With DFT (PBEsol), we obtain for Si3GeO8 (R-3) a volume of the unit cell (hexagonal axes) of 276.8 Å³ and a number of formula units Z of 3.
With RPBE, we obtain for GdNi (Cmcm) a volume of the unit cell (8 atoms) of 171.8 Å³.
With DFT (PBE), we obtain for NiSn2 (Pa-3) a volume of the unit cell (12 atoms) of 257.4 Å³.
Calculations on Cu6InAuS4 (R-3) with PET-OMAD-S (machine-learned potential) yield a volume of the conventional unit cell (hexagonal axes, Z = 3) of 559.0 Å³.
With r²SCAN+rVV10, we obtain for SrAg2SiS4 (I222) a cell volume V of 345.0 Å³ and a number of atoms in the cell of 16.
Calculations on Ba12Zn12PdZrS28 (I4/m) with HSEsol yield a unit cell volume (Z = 2) of 2541 Å³.
With r2SCAN meta-GGA, we obtain for Ba3SnGe2O8 (P-3m1) a volume of the conventional unit cell of 234.8 Å³ and a number of formula units Z of 1.
With DFT (PBEsol), we obtain for Sn3PbSe3S (P4/mmm) a volume of the conventional unit cell (8 atoms) of 209.3 Å³ and a volume per atom of 26.16 Å³.